Computed values

compound & symmetry & system & theory & remark & result & experimental value \\
\hline
Bi$_3$Sb & Pmm2 & - & r²SCAN+rVV10 & - & electrons per atom (filled shells, Sb 5p) 3.3; band centre from the Fermi level (filled shells, Sb 5p) -2.61 eV & - \\
ε-titanium monoxide & - & +1.5% biaxial strain parallel to (0001) & r2SCAN & - & lowest optical phonon at the zone centre (negative if imaginary) 251.7 cm⁻¹ & - \\
NiZnGe & P4/nmm & - & r2SCAN & - & states at the Fermi level 0.50 per eV per atom & - \\
Ag$_5$Au$_2$Ga$_2$ & C2/m & - & r2SCAN & - & permittivity at 633 nm (ε1) -17; permittivity at 633 nm (ε2) 11 & - \\
CaBe$_2$As$_2$(10$\bar{1}$2) & P$\bar{3}$m1 & As termination above Be & r2SCAN & - & surface energy 0.70 J/m2 & - \\
strontium hafnate & Pnma & - & r²SCAN+D3 & - & formation energy -3.70 eV/atom & formation enthalpy = -426.26 kcal/mol (298 K) \\
Am(IO$_3$)$_3$ & P2$_1$/c & - & HSE06 & - & calculated least direct gap 3.46 eV & - \\
Ti$_2$W$_4$Al$_3$C$_3$ & C2/c & - & r2SCAN & - & states at the Fermi level 0.41 per eV per atom & - \\
BaAgCuCl$_5$ & C2/c & - & r²SCAN+U+rVV10 & - & electrons per atom (filled shells, Ag 4d) 9.7; band centre from the Fermi level (filled shells, Ag 4d) -2.81 eV; electrons per atom (filled shells, Ba 5p) 6.0; band centre from the Fermi level (filled shells, Ba 5p) -12.26 eV; electrons per atom (filled shells, Cu 3d) 9.5; band centre from the Fermi level (filled shells, Cu 3d) -3.11 eV & - \\
Ta$_2$Rh$_5$Ga & Pbam & - & r2SCAN & - & interband ε2 (3 eV) 33; interband ε2 (5 eV) 11 & - \\
K2NaSc4Cu5Sn5 & P3m1 & - & r²SCAN+rVV10 & - & formation energy -0.43 eV/atom & - \\
Ba(SH)I & P6$_3$mc & - & r²SCAN+rVV10 & - & energy above hull 76 meV/atom; cohesive energy 3.75 eV/atom; density 3.73 g/cm³; formation energy with spin-orbit coupling -1.470 eV/atom & - \\
La$_4$AgAuSn$_4$ & Cm & - & PET-OMAD-S (machine-learned potential) & - & formation energy -0.81 eV/atom & - \\
Li4CdZnIn4Se4S6 & C2 & - & r²SCAN+rVV10 & - & magnetic moment 0.00 μB/atom & - \\
Al3PAs2 & P3m1 & on the lattice of Al3PSb2 & B1WC & - & calculated smallest direct gap 1.891 eV & - \\
brookite titanium dioxide & Pbca & -1.5% biaxial strain parallel to (001) & GFN1-xTB (tight binding) & doubtful & electron effective mass 2.77 m_e & unstrained TiO2 (anatase, I41/amd): electron mass = 1 m_e (smallest effective mass, slightly oxygen-deficient) \\